Simulation summary

BaTiNb₂O₈ (space group No. 164) by rev-vdW-DF2 -> unit-cell volume 208.7 Å³, number of atoms in the cell 12
antimony thiophosphate (SbPS₄) (space group No. 82) by AM05 -> unit-cell volume (Z = 2) 294.7 Å³
Cd₂SSe (space group No. 186) by DFT (r2SCAN) -> unit-cell volume 217.2 Å³, number of formula units Z 2
IrPd₈Pt₂ (space group No. 12) by DFT (r2SCAN) -> unit-cell volume 328.0 Å³, number of formula units Z 2, volume per atom 14.91 Å³
KLiHgS₂ (space group No. 119) by hybrid DFT (HSE06) -> unit-cell volume (Z = 2) 236.1 Å³
In₃AlN₃P (space group No. 156) by DFT (LDA) -> unit-cell volume (8 atoms) 128.6 Å³
Y6Al2O (space group Fm-3m) by MACE-MPA-0 (machine-learned potential) -> unit-cell volume (36 atoms) 891.2 Å³
SrRhAs (space group P63/mmc) by DFT-PBEsol -> unit-cell volume (Z = 2) 135.1 Å³
TiAu₂ (space group No. 139) by BEEF-vdW -> unit-cell volume 105.6 Å³, number of atoms in the cell 6, volume per atom 17.60 Å³
Sc₂ClF₅ (space group No. 38) by r2SCAN+rVV10 -> unit-cell volume 605.1 Å³, number of formula units Z 4, volume per atom 18.91 Å³
CuSn2 (space group Fm-3m) by DFT (r2SCAN) -> unit-cell volume (Z = 4) 265.5 Å³
Mg2CdZn2S5 (space group R3m) by DFT-PBEsol -> unit-cell volume (hexagonal axes) 647.5 Å³, number of formula units Z 3